Simulation summary

Sr2Mn3As2O2 (I4/mmm, #139)
functional: r2SCAN
energy above hull: 0.0 meV/atom
cohesive energy: 4.41 eV/atom
states at Fermi level: 0.27 per eV per atom
unenhanced Sommerfeld coefficient: 5.67 mJ/(mol K²)
density: 5.45 g/cm³

Ba3Zn5 (C2/m, #12)
functional: r2SCAN
energy above hull: 82 meV/atom
cohesive energy: 1.82 eV/atom
states at Fermi level: 0.57 per eV per atom
unenhanced Sommerfeld coefficient: 10.72 mJ/(mol K²)
density: 5.38 g/cm³

AgInGeS4 (I-4)
functional: r²SCAN+rVV10
vibrational entropy (50 K): 39.2 J/(mol K)
vibrational entropy (100 K): 91.0 J/(mol K)
vibrational entropy (200 K): 174.3 J/(mol K)
vibrational entropy (298 K): 234.5 J/(mol K)
vibrational entropy (600 K): 350.0 J/(mol K)
vibrational entropy (1000 K): 437.5 J/(mol K)

Nb4MoRh5 (Pmmm)
functional: r2SCAN
energy above hull: 44 meV/atom
cohesive energy: 6.26 eV/atom
states at Fermi level: 0.81 per eV per atom
unenhanced Sommerfeld coefficient: 19.0 mJ/(mol K²)
density: 10.59 g/cm³

TmFe5P3 (Pnma)
functional: r2SCAN
energy above hull: 8 meV/atom
states at Fermi level: 0.46 per eV per atom
unenhanced Sommerfeld coefficient: 9.72 mJ/(mol K²)
density: 7.64 g/cm³
net moment without 4f moments: 0.00 μB per formula unit

TaNi2Pt8 (C2/m, #12)
functional: r2SCAN
energy above hull: 48 meV/atom
cohesive energy: 6.03 eV/atom
states at Fermi level: 0.92 per eV per atom
unenhanced Sommerfeld coefficient: 23.9 mJ/(mol K²)
density: 19.03 g/cm³
formation energy with spin-orbit coupling: -0.317 eV/atom

Nd5Tl3 (I4/mcm, #140)
functional: r2SCAN
energy above hull: 0.0 meV/atom
states at Fermi level: 0.65 per eV per atom
unenhanced Sommerfeld coefficient: 12.16 mJ/(mol K²)
density: 8.89 g/cm³
net moment without 4f moments: 0.51 μB per formula unit
formation energy with spin-orbit coupling: -0.492 eV/atom

Pd2Al (I4/mmm, #139)
functional: PBEsol+DMFT
electronic heat capacity coefficient γ: 2.217 mJ/(mol K²)